DFT results

- Sn₂Bi in Fmmm: r2SCAN+rVV10 energy above the convex hull 99 meV/atom, cohesive energy 3.06 eV/atom, density of states at the Fermi level 0.48 per eV per atom, unrenormalized Sommerfeld coefficient γ_0 3.36 mJ/(mol K²), mass per unit volume 8.39 g/cc, ΔH_f (incl. SOC) 0.103 eV/atom
- SrLaNb₂O₈ in I4̄: r²SCAN energy above the convex hull 119 meV/atom, cohesive energy 6.50 eV/atom, density of states at the Fermi level 0.59 per eV per atom, unrenormalized Sommerfeld coefficient γ_0 16.7 mJ/(mol K²), mass per unit volume 5.23 g/cc
- AgCuI₂Br₆ in P1̄: r2SCAN+rVV10 energy above the convex hull 37 meV/atom, cohesive energy 2.12 eV/atom, density of states at the Fermi level 0.23 per eV per atom, unrenormalized Sommerfeld coefficient γ_0 5.3 mJ/(mol K²), mass per unit volume 5.20 g/cc, ΔH_f (incl. SOC) -0.214 eV/atom
- Sc2Rh5B4 in Fmmm: r²SCAN energy above the convex hull 47 meV/atom, cohesive energy 6.16 eV/atom, density of states at the Fermi level 0.33 per eV per atom, unrenormalized Sommerfeld coefficient γ_0 8.6 mJ/(mol K²), mass per unit volume 7.65 g/cc
- Y₃Rh₂IrSn₃ in P6̄2m: r²SCAN energy above the convex hull 14 meV/atom, cohesive energy 5.39 eV/atom, density of states at the Fermi level 0.95 per eV per atom, unrenormalized Sommerfeld coefficient γ_0 20.16 mJ/(mol K²), mass per unit volume 8.93 g/cc, ΔH_f (incl. SOC) -0.924 eV/atom
- Pd₃AgBi in P2₁/m: r²SCAN energy above the convex hull 24 meV/atom, cohesive energy 3.67 eV/atom, density of states at the Fermi level 0.43 per eV per atom, unrenormalized Sommerfeld coefficient γ_0 5.00 mJ/(mol K²), mass per unit volume 12.2 g/cc, ΔH_f (incl. SOC) -0.134 eV/atom
- La6Pt4Bi in Cmcm: r²SCAN energy above the convex hull 30 meV/atom, cohesive energy 5.57 eV/atom, density of states at the Fermi level 0.59 per eV per atom, unrenormalized Sommerfeld coefficient γ_0 15.3 mJ/(mol K²), mass per unit volume 9.07 g/cc, ΔH_f (incl. SOC) -1.120 eV/atom
- Sc₂CAs in P6₃/mmc: r²SCAN energy above the convex hull 122 meV/atom, cohesive energy 5.61 eV/atom, density of states at the Fermi level 0.24 per eV per atom, unrenormalized Sommerfeld coefficient γ_0 2.32 mJ/(mol K²), mass per unit volume 4.51 g/cc
- Mg5Ni9P7 in P-6: r²SCAN energy above the convex hull 3 meV/atom, cohesive energy 4.17 eV/atom, density of states at the Fermi level 0.48 per eV per atom, unrenormalized Sommerfeld coefficient γ_0 23.9 mJ/(mol K²), mass per unit volume 5.36 g/cc
- SrSn6Bi2 in C2/m: r2SCAN+rVV10 energy above the convex hull 74 meV/atom, cohesive energy 3.26 eV/atom, density of states at the Fermi level 0.33 per eV per atom, unrenormalized Sommerfeld coefficient γ_0 6.93 mJ/(mol K²), mass per unit volume 7.39 g/cc, ΔH_f (incl. SOC) -0.165 eV/atom
- Sr₃Pt₈Bi in R3m: r²SCAN energy above the convex hull 40 meV/atom, cohesive energy 5.17 eV/atom, density of states at the Fermi level 0.53 per eV per atom, unrenormalized Sommerfeld coefficient γ_0 15.0 mJ/(mol K²), mass per unit volume 14.2 g/cc, ΔH_f (incl. SOC) -0.693 eV/atom
- MnIrAsO₆ in P3̄1c: r2SCAN+U energy above the convex hull 78 meV/atom, density of states at the Fermi level 0.17 per eV per atom, unrenormalized Sommerfeld coefficient γ_0 3.60 mJ/(mol K²), mass per unit volume 7.19 g/cc, ΔH_f (incl. SOC) -1.409 eV/atom
- Mg2Pt3CuSi4 in P-4m2: r²SCAN energy above the convex hull 98 meV/atom, cohesive energy 4.84 eV/atom, density of states at the Fermi level 0.41 per eV per atom, unrenormalized Sommerfeld coefficient γ_0 9.8 mJ/(mol K²), mass per unit volume 8.48 g/cc, ΔH_f (incl. SOC) -0.530 eV/atom
- Ti₇Te₁₂ in P1̄: r2SCAN+rVV10 energy above the convex hull 25 meV/atom, cohesive energy 4.22 eV/atom, density of states at the Fermi level 0.46 per eV per atom, unrenormalized Sommerfeld coefficient γ_0 20.3 mJ/(mol K²), mass per unit volume 6.17 g/cc, ΔH_f (incl. SOC) -0.825 eV/atom
- LaNi₄Pd in Cmmm: r²SCAN energy above the convex hull 14 meV/atom, cohesive energy 4.77 eV/atom, density of states at the Fermi level 0.77 per eV per atom, unrenormalized Sommerfeld coefficient γ_0 10.86 mJ/(mol K²), mass per unit volume 8.93 g/cc
- TmRhGe in Pnma: r²SCAN energy above the convex hull 0.0 meV/atom, density of states at the Fermi level 0.36 per eV per atom, unrenormalized Sommerfeld coefficient γ_0 2.55 mJ/(mol K²), mass per unit volume 10.58 g/cc